ordered Mg0.5Cd0.5O (Fd-3m)
functional: DFT (r2SCAN)
hole mass in the heaviest direction: 2.183 mₑ
holes' distance to the next band at their edge: 0.00 eV

Sn3O4 (P21/c)
functional: r2SCAN+rVV10
hole mass in the heaviest direction: 2.11 mₑ
holes' distance to the next band at their edge: 0.17 eV
electrons' least distance to the next band, among the states near their edge: 0.52 eV
holes' least distance to the next band, among the states near their edge: 0.00 eV

ordered SnSe0.5S0.5 (Pmc21)
functional: DFT (r2SCAN)
hole mass in the heaviest direction: 1.32 mₑ
holes' distance to the next band at their edge: 0.55 eV
electrons' least distance to the next band, among the states near their edge: 0.60 eV
holes' least distance to the next band, among the states near their edge: 0.21 eV
mean electron mass within the layers in r2SCAN: 0.18 mₑ